monoclinic Np2TlK3S6 (C2/m, No. 12) by r²SCAN+rVV10 -> Tl-site V_zz 9.90 ×10²¹ V/m², quadrupole asymmetry parameter for thallium 0.64
tetragonal Zr3Ge2 (P4/mbm, No. 127) by r2SCAN -> Ge-site V_zz 7.12 ×10²¹ V/m², quadrupole asymmetry parameter for germanium 0.37, size of the Ge NMR quadrupolar coupling C_Q 33.7 MHz, max. NQR freq. (Ge) 5.56 MHz
Ca12Ni6Ga (Im-3) by r2SCAN -> Ca-site V_zz 1.99 ×10²¹ V/m², quadrupole asymmetry parameter for calcium 0.20, size of the Ca NMR quadrupolar coupling C_Q 1.96 MHz, max. NQR freq. (Ca) 0.418 MHz, Ni-site V_zz 1.87 ×10²¹ V/m², quadrupole asymmetry parameter for nickel 0.33
Ni2TiSn (P63/mmc) by r2SCAN -> Ni-site V_zz -1.72 ×10²¹ V/m², quadrupole asymmetry parameter for nickel 0.00, size of the Ni NMR quadrupolar coupling C_Q 6.75 MHz, max. NQR freq. (Ni) 3.38 MHz, Ti-site V_zz -3.78 ×10²¹ V/m², quadrupole asymmetry parameter for titanium 0.00
orthorhombic Ir2NiV3 (Cmmm, No. 65) by r2SCAN -> Ni-site V_zz 0.37 ×10²¹ V/m², quadrupole asymmetry parameter for nickel 0.23, size of the Ni NMR quadrupolar coupling C_Q 1.45 MHz, max. NQR freq. (Ni) 0.732 MHz
rhombohedral RuLaBa2O6 (R-3, No. 148) by r2SCAN -> O-site V_zz 4.72 ×10²¹ V/m², quadrupole asymmetry parameter for oxygen 0.18, size of the O NMR quadrupolar coupling C_Q 2.92 MHz, max. NQR freq. (O) 0.870 MHz
monoclinic RhRuLa4 (C2/c, No. 15) by r2SCAN -> Ru-site V_zz 4.18 ×10²¹ V/m², quadrupole asymmetry parameter for ruthenium 0.25, size of the Ru NMR quadrupolar coupling C_Q 46.5 MHz, max. NQR freq. (Ru) 13.8 MHz, Rh-site V_zz 3.63 ×10²¹ V/m², quadrupole asymmetry parameter for rhodium 0.77
tetragonal CrMoTa4 (P4/mmm, No. 123) by r2SCAN -> Mo-site V_zz 1.50 ×10²¹ V/m², quadrupole asymmetry parameter for molybdenum 0.00, size of the Mo NMR quadrupolar coupling C_Q 0.799 MHz, max. NQR freq. (Mo) 0.240 MHz, Cr-site V_zz 0.21 ×10²¹ V/m², quadrupole asymmetry parameter for chromium 0.00